Task: estimate the r2SCAN+D3(BJ) result for a 2D sheet of TaSe2H in No. 160 (1 layer thick).
Answer: surface electron affinity (EA) 3.64 eV

Q: What does HSE06 give for WScGdO6 in No. 33?
A: The atomic volume is 12.3 Å³/atom.

Q: What does r2SCAN with HSE06 band edges give for substitutional chlorine on the oxygen site in ULi4O5 in No. 87 (site multiplicity 8, Wyckoff letter h, frac. coords 0.09 0.71 0)?
A: The unpaired-spin count for q = +1 is 0.00 and the unpaired-spin count for q = 0 is 1.

Q: What does r2SCAN+rVV10 give for a hexagonal YB2(11-20)/TaN(10-10) (P-6m2) stack?
A: The work of separation is 2.12 J m-2, the minimum interfacial distance is 1.62 angstrom and the ΔΦ (film relative to the substrate) is -2.43 eV.

Q: What does PET-OMat-S (machine-learned potential) give for CuMn4C2As in No. 187 (with the lattice vectors of Mn4AuC2As)?
A: The elastic constant C44 is 30.41 GPa, the Poisson's ratio νH in the Hill approximation is 0.346, the polycrystalline longitudinal elastic wave velocity vl is 5.180 km/s, the transverse acoustic velocity vT in polycrystalline form is 2.515 km/s and the Debye temperature from elastic constants is 370.2 K.

Task: estimate the r2SCAN result for Al4Ag4Ba in No. 137.
Answer: Vzz at the Al nucleus 0.85 ×10²¹ V/m², EFG asymmetry parameter η at the Al site 0.11, modulus of the aluminum nuclear quadrupole coupling e²Qq/h 3.01 MHz and highest ν_NQR(Al) 0.900 MHz

Task: estimate the r2SCAN+U+rVV10 result for PdCoCs2O4 in No. 12.
Answer: oxygen 2p occupation number per atom 5.0 and band center ε_2p − E_VBM of occupied O states -2.84 eV

Q: What does LDA give for the neutral cadmium vacancy (next to 3 S and 1 Se) in Cd3Mg3S5Se in No. 6 (24-atom host supercell)?
A: The cell spin magnetic moment is 0.000 μB and the highest spin moment of any atom is 0.000 μB.

Q: What does r2SCAN give for AuNb2Ti in No. 99?
A: The plasma frequency is 4.37 eV, the root-mean-square Fermi velocity is 3.76 ×10⁵ m/s, the figure of merit ρ0λ is 10.3 ×10⁻¹⁶ Ω m², the smallest intraband plasma frequency is 3.99 eV, the max. plasma freq. is 4.55 eV and the figure of merit ρλ along the optimal transport axis is 9.65 ×10⁻¹⁶ Ω m².

Task: estimate the r2SCAN result for thiospinel Zr2CuS4.
Answer: density of electronic states at εF 0.40 per eV per atom

Q: What does r2SCAN + SOC give for p-type conduction in C4H5ON2I in No. 2?
A: The thermoelectric power (TEP) at 300 K with doping of 1e+18 per cubic centimetre is 646 μV/K, the thermoelectric power (TEP) at 300 K with doping of 1e+19 per cubic centimetre is 448 μV/K, the thermoelectric power (TEP) at 300 K with doping of 1e+20 per cubic centimetre is 253 μV/K and the thermoelectric power (TEP) at 300 K with doping of 1e+21 per cubic centimetre is 81 μV/K.

Task: estimate the r2SCAN result for CrMo6W in No. 123.
Answer: bulk resistivity times mean free path along the axis where the product is largest 11.3 ×10⁻¹⁶ Ω m² and transport spin polarization -23 %

Q: What does r2SCAN+rVV10 with HSE06 band edges give for F-43m AlAs(110) on P31c Si3N4(10-10)?
A: The VBM of the film relative to the substrate is 2.61 eV and the CBM of the film relative to the substrate is -1.55 eV.

Q: What does r2SCAN + SOC give for p-type conduction in ZnC8O4F4·4H2O in No. 2 (remark: The holes are so heavy that they may hop rather than move in bands, which the calculation assumes)?
A: The thermoelectric power (TEP) at 900 K with doping of 1e+18 per cubic centimetre is 788 μV/K, the thermoelectric power (TEP) at 900 K with doping of 1e+19 per cubic centimetre is 590 μV/K, the thermoelectric power (TEP) at 900 K with doping of 1e+20 per cubic centimetre is 391 μV/K and the thermoelectric power (TEP) at 900 K with doping of 1e+21 per cubic centimetre is 188 μV/K.

Q: What does r2SCAN give for Pd5PtAl2 in Pbam?
A: The palladium 4d occupation number per atom is 9.3, the mean energy of the filled palladium 4d states measured from the Fermi level is -2.91 eV, the platinum 5d occupation number per atom is 9.0, the mean energy of the filled platinum 5d states measured from the Fermi level is -3.21 eV, the aluminum 3p occupation number per atom is 1.9 and the mean energy of the filled aluminum 3p states measured from the Fermi level is -4.10 eV.

Task: estimate the r2SCAN result for PtRh2Zr in No. 123.
Answer: elastic constant C11 370 GPa, elastic constant C12 171 GPa, elastic constant C13 172 GPa, elastic constant C33 360 GPa, elastic constant C44 155 GPa and elastic constant C66 155 GPa